When ordered WSe₀.₂₅Te₁.₇₅ [P3m1] is calculated with rev-vdW-DF2, the volume of the unit cell is 297.7 Å³, the number of atoms in the cell is 12 and the volume per atom is 24.81 Å³.
When Ge₃Si₃Y₄ [Cm] is calculated with PET-OMAD-S (machine-learned potential), the volume of the unit cell is 407.4 Å³ and the number of formula units Z is 2.
When ordered Cd₀.₈Zn₀.₂Se [I4̄m2] is calculated with optB88-vdW, the volume of the unit cell is 565.3 Å³ and the number of atoms in the cell is 20.
When HfTiSe2Te2 [P3m1] is calculated with r2SCAN+rVV10, the volume of the unit cell is 159.3 Å³ and the number of formula units Z is 1.
When In2PBi [I-42d] is calculated with GGA-PBEsol, the volume of the unit cell is 494.7 Å³ and the number of formula units Z is 4.
When Cd3SeTe2 [C2/c] is calculated with r²SCAN, the volume of the unit cell is 642.6 Å³, the number of atoms in the cell is 24 and the volume per atom is 26.77 Å³.
When Al₃As₃In₂P₂ [R3m] is calculated with PET-OMat-S (machine-learned potential), the volume of the unit cell (hexagonal axes) is 738.9 Å³ and the number of formula units Z is 3.
When lead gallium telluride (PbGa₄Te₇) [P3̄m1] is calculated with PBE+D3(BJ), the volume of the unit cell (12 atoms) is 322.6 Å³.
We ran rMS-RPBEl on HfZrIn intermetallic [P4/nmm] and found that its volume of the unit cell (6 atoms) is 137.9 Å³ and its volume per atom is 22.98 Å³.
When hcp aluminum is calculated with GGA-PBEsol, the volume of the unit cell is 32.74 Å³ and the number of atoms in the cell is 2.
When barium yttrium tantalate [Fm3̄m] is calculated with revPBE+D3, the volume of the unit cell (40 atoms) is 607.6 Å³.
When RbKAs2F8 [C2] is calculated with r²SCAN, the volume of the unit cell is 428.2 Å³ and the number of formula units Z is 2.